First-principles data

| Formula | Symmetry | Method | Remark | Result |
|---|---|---|---|---|
| Lu3Ni3Bi4 | I-43d | DFT (r2SCAN) | - | unit cell volume 876.0 Å³; number of formula units Z 4 |
| indium antimonide-I | - | RPBE | - | unit cell volume 305.3 Å³; number of formula units Z 4 |
| MnAuZn2 | I-4m2 | DFT-PBEsol | - | unit cell volume (8 atoms) 115.3 Å³ |
| PbSnTeSe | P21/m | hybrid DFT (HSE06) | - | unit cell volume 246.3 Å³; number of atoms in the cell 8 |
| full-Heusler Fe2NbAl | - | DFT (r2SCAN) | - | unit cell volume 202.7 Å³; number of atoms in the cell 16 |
| CaRhO6Cl | P312 | DFT-PBEsol | - | unit cell volume (9 atoms) 104.3 Å³ |
| Ti3S4 | C2/m | DFT (r2SCAN) | - | unit cell volume 240.8 Å³; number of formula units Z 2; volume per atom 17.20 Å³ |
| Zn2(OH)4·5H2O | P1 | r2SCAN+rVV10 | - | unit cell volume (25 atoms) 200.0 Å³ |
| K2HgAs | P63/mmc | PET-MAD-S 1.6 (machine-learned potential) | - | unit cell volume 251.6 Å³; number of formula units Z 2; volume per atom 31.45 Å³ |
| ScCu3Al2 | P-3m1 | DFT (r2SCAN) | - | unit cell volume 86.46 Å³; number of formula units Z 1; volume per atom 14.41 Å³ |
| SnZr3O8 | Amm2 | rev-vdW-DF2 | - | unit cell volume (Z = 2) 278.2 Å³; volume per atom 11.59 Å³ |
| RbCrW2O8 | P-3m1 | PBE+U | - | unit cell volume (12 atoms) 226.2 Å³ |
| TiNiCo4 | F-43m | r2SCAN+rVV10 | doubtful | unit cell volume 280.3 Å³; number of formula units Z 4 |
| Ba2Ag3HgGa6 | P-6m2 | DFT (r2SCAN) | - | unit cell volume 264.1 Å³; number of atoms in the cell 12 |
| LiAlSiO4 | I-4 | DFT-PBEsol | - | unit cell volume 162.3 Å³; number of atoms in the cell 14 |
| Fe4Co3PdB4 | Amm2 | DFT-PBEsol | - | unit cell volume (24 atoms) 214.6 Å³ |